First-principles data

r2SCAN predicts that SrCdCl4 [I41/a] has a net magnetic moment of 0.00 μB per formula unit.
PBEsol predicts that TiNb$_2$Au$_9$ [No. 164] (remark: doubtful: two programs disagree under PBEsol; another spin order may be lower) has a net moment of 6.14 μB/formula unit.
r2SCAN gives InTi$_5$O$_4$Te$_2$ [No. 123] a total spin moment of 0.00 μB/formula unit.
LDA gives MnFe$_2$Co$_3$ [No. 65] a net moment of 11.33 μB/formula unit.
r2SCAN gives Hf3O4H4 [P21/m] a magnetic moment per formula unit of 0.00 μB.
r2SCAN predicts that BaPbO$_2$ [No. 6] has a magnetic moment per formula unit of 0.00 μB.
r²SCAN+rVV10 gives KCdSb [No. 194] a net moment of 0.00 μB/formula unit.
optB86b-vdW predicts that ReB2-type RuB2 [P63/mmc] has a magnetic moment of 0.00 μB/formula unit.
r²SCAN+U predicts that NiIn$_2$O$_5$ [No. 2] (remark: the magnetic order is undecided) has a magnetic moment per formula unit of 1.00 μB.
r²SCAN+U gives CuGaO$_3$ [No. 148] a magnetic moment per formula unit of 0.00 μB.
r²SCAN+rVV10 gives MgZrSe$_3$ [No. 141] a total magnetic moment of 0.00 μB/formula unit.
r2SCAN gives SrNiGa$_2$Ge [No. 107] a total spin moment of 0.00 μB/formula unit.
r²SCAN+U gives Sc$_2$GaTiO$_6$ [No. 73] a net moment per formula unit of 0.00 μB.
r2SCAN gives C14 Laves phase KAu$_2$ a magnetic moment per formula unit of 0.00 μB.
r2SCAN gives Li$_7$CuHf$_4$O$_{12}$ [No. 3] a magnetic moment of 0.00 μB/formula unit.
r2SCAN predicts that Ag$_2$SiSe$_3$ [No. 14] has a magnetic moment of 0.00 μB per formula unit.
r2SCAN gives Sr$_2$LaSi [No. 86] a total magnetic moment of 0.00 μB/formula unit.
r2SCAN predicts that Ce$_2$Fe$_2$O$_3$S$_2$ [No. 139] has a net magnetic moment of 6.00 μB per formula unit.
PBEsol gives Ni$_3$Fe$_5$ [No. 65] a magnetic moment per formula unit of 13.90 μB.
PBE gives TiFe2Co [Amm2] (remark: another spin order may be lower) a total magnetic moment per formula unit of 4.7 μB.
r2SCAN predicts that PaPtP [No. 109] has a total spin moment of 0.00 μB/formula unit.
r2SCAN predicts that Ba$_5$Mg$_4$Zn$_4$ [No. 87] has a total spin moment per formula unit of 0.00 μB.
r2SCAN predicts that Ni$_2$RuBe$_2$ [No. 139] (remark: the magnetic order is undecided) has a magnetic moment of 1.63 μB/formula unit.
r²SCAN+U+rVV10 predicts that Tl8Co3Cl14 [C2] (remark: the magnetic order is undecided) has a total spin moment of 3.0 μB/formula unit.
r²SCAN+U gives BaCa$_2$CuFe$_2$O$_7$ [No. 123] a magnetic moment of 0.00 μB/formula unit.
r2SCAN gives Co$_4$Ni$_6$CuAg [No. 139] (remark: another spin order may be lower) a total spin moment of 11.45 μB per formula unit.
r²SCAN+rVV10 predicts that Ag$_2$PtS$_3$ [No. 12] has a net moment per formula unit of 0.00 μB.
r2SCAN predicts that La$_4$Te$_3$ [No. 65] has a magnetic moment per formula unit of 0.00 μB.
r2SCAN gives Ca$_2$Sc$_4$Bi$_3$O$_2$ [No. 139] a net magnetic moment of 0.00 μB per formula unit.
r2SCAN predicts that Rh$_2$PdSn [No. 225] has a net magnetic moment of 0.7 μB/formula unit.
revPBE+D3 predicts that 1T-TiTe$_2$ [No. 164] has a net magnetic moment of 0.00 μB per formula unit.
HSE06+D3 gives Tl$_3$SbBr$_6$ [No. 14] a magnetic moment per formula unit of 0.00 μB.